| crystal | symmetry | functional | remark | result |
|---|---|---|---|---|
| Hf2SnO | Cc | HSE06 | - | unit cell volume (Z = 4) 291.3 Å³ |
| Al2TaZr3C2 | P-3m1, no. 164 | r2SCAN | - | unit-cell volume 264.7 Å³; number of atoms in the cell 16 |
| HfH | P42/mmc | PBEsol | - | conventional cell volume (Z = 2) 48.52 Å³ |
| rock-salt ThN | Fm-3m | r2SCAN | - | volume of the conventional unit cell 138.2 Å³; number of formula units Z 4 |
| orthorhombic BaI2 | - | PET-OMAD-S (machine-learned potential) | - | unit cell volume (12 atoms) 486.5 Å³; volume per atom 40.54 Å³ |
| Ni8WV | Pmmm, no. 47 | SevenNet-l3i5 (machine-learned potential) | - | unit cell volume (10 atoms) 114.2 Å³ |
| Zn3Ni4 | I4/mmm, no. 139 | PET-OMat-S (machine-learned potential) | - | volume of the unit cell (14 atoms) 168.2 Å³ |
| PbO | P4/ncc, no. 130 | r2SCAN | - | volume of the conventional unit cell (Z = 20) 1011 Å³; volume per atom 25.28 Å³ |
| Au2YMg | P4/mmm, no. 123 | PET-OMAD-S (machine-learned potential) | - | conventional cell volume 79.46 Å³; number of atoms in the cell 4 |
| open-framework Si (Si24) | Cmcm, no. 63 | Stillinger-Weber (force field) | - | cell volume V 530.3 Å³; number of atoms in the cell 24 |
| C8H2CdCl2O4 | P21/c | r2SCAN+rVV10 | - | unit cell volume (Z = 4) 858.2 Å³ |
| Ba15Cu32GeO32 | I-4m2 | r2SCAN | - | unit-cell volume 2602 Å³; number of formula units Z 2 |
| ZnNa4TeO6 | C2, no. 5 | r2SCAN | - | cell volume 275.0 Å³; number of formula units Z 2 |
| Eu2IrH4 | I4/mmm | r2SCAN | - | cell volume V (14 atoms) 203.4 Å³ |
| Tl2O | R-3m | r2SCAN+D3 | - | conventional cell volume (hexagonal axes, 18 atoms) 412.7 Å³; volume per atom 22.93 Å³ |
| Sn3SSe5 | P31m, no. 157 | PET-OMat-S+D3(BJ) (machine-learned potential) | - | conventional cell volume 227.3 Å³; number of formula units Z 1 |
| Fe8Pt2NiPd | C2/m | PBEsol | - | conventional cell volume (Z = 2) 295.5 Å³; volume per atom 12.31 Å³ |
| C10H8N6 | P21, no. 4 | LDA | - | cell volume 460.5 Å³; number of atoms in the cell 48 |
| Li3La3Sb4 | I-43d, no. 220 | PET-OMat-S (machine-learned potential) | - | unit cell volume (Z = 4) 1010 Å³ |
| alpha-Sn | - | r2SCAN | - | cell volume V 283.4 Å³; number of atoms in the cell 8 |
| Ga4AlNAs4 | R3m | HSE06 | - | unit cell volume (hexagonal axes, Z = 3) 613.5 Å³; volume per atom 20.45 Å³ |
| Sc5SiSeS4 | C2/m, no. 12 | PBEsol | - | unit cell volume 427.8 Å³; number of formula units Z 2 |
| Ag2BeSiTe4 | I-4 | r2SCAN | - | unit cell volume (16 atoms) 449.3 Å³ |
| PbS2 | Pbcn, no. 60 | MACE-MPA-0 (machine-learned potential) | doubtful | unit cell volume (12 atoms) 319.7 Å³ |
| FeMnKAs2 | P42/mmc, no. 131 | r2SCAN | - | unit cell volume (Z = 2) 227.5 Å³ |
| Mn4C | Pm-3m, no. 221 | r2SCAN | - | unit cell volume (5 atoms) 63.90 Å³ |
| orthorhombic SiS2 | - | HSE06 | - | cell volume (Z = 4) 381.2 Å³ |
| AgBiSF2 | Cmcm | r2SCAN | - | cell volume (20 atoms) 394.3 Å³ |
| chalcopyrite MgSnAs2 | I-42d | r2SCAN+rVV10 | - | unit cell volume (Z = 4) 437.6 Å³ |
| HfNbN2 | P-6m2 | r2SCAN | - | unit cell volume (4 atoms) 44.43 Å³; volume per atom 11.11 Å³ |
| SnLi4Te4 | Aea2, no. 41 | HSEsol | - | unit cell volume (Z = 8) 2106 Å³; volume per atom 29.25 Å³ |
| LiSm3SiS7 | P63 | r2SCAN+rVV10 | - | unit cell volume (Z = 2) 493.2 Å³ |